First-principles data

crystal  symmetry  system  theory  remark  result  measured
Cs2BiGaI6  Fm-3m, No. 225  -  HSE06 hybrid DFT  -  calculated least direct gap 0.91 eV  -
fcc copper  -  at p = 1.5 GPa  TPSS  -  calculated band gap 0.0 eV  Cu (Fm-3m) at ambient pressure: band gap = 0 eV (a metal, no gap)
NaMo2S4  Pnnm  -  r2SCAN meta-GGA  the magnetic order is undecided  net magnetic moment 0.0 μB/atom  -
Na2O  Fm-3m  -3% uniaxial strain along [001]  HSE06 hybrid DFT  -  calculated smallest direct gap 3.459 eV  -
HgZnGeSe4  I-4, No. 82  -  HSE06 hybrid DFT  -  calculated least direct gap 1.59 eV  -
CoNi3Zn2Al2  P4/mmm, No. 123  -  r2SCAN meta-GGA  -  volume 12 Å³/atom  -
LiSb(BO3)2  P63/m  -  GGA-PBEsol  -  volume 10 Å³/atom  -
alpha-vanadium pentoxide  Pmmn, No. 59  2D form, layer number N = 1  PBE+D3(BJ)  -  cleavage energy 0.4 J/m2  -